Simulation summary

crystal  symmetry  method  conventional cell volume [Å³]  number of formula units Z
La36W5SeO72  #2  r2SCAN meta-GGA  1822  1